First-principles data

| crystal | space group | system | method | remark | result |
|---|---|---|---|---|---|
| SrMgZn2F8 | Cmmm | - | hybrid DFT (HSE06) | - | theoretical E_g (direct) 7.36 eV; theoretical E_gap with SO coupling 7.27 eV |
| orthorhombic Hg4MnSe2Te3 | #44 | - | PET-OMat-S (machine-learned potential) | not the ground state; without LO-TO splitting | highest Γ-point phonon frequency 181 1/cm |
| cubic IrPTe | #198 | evaluated at temperature T = 600 K | DFT (r2SCAN) | - | frequency below which phonons contribute 50% of κ_L 87 1/cm; frequency below which phonons contribute 90% of κ_L 125 1/cm |
| C15 NbCo2 | - | - | TM | - | density of states within about 0.4 eV of the Fermi energy 1.509 states/eV per atom |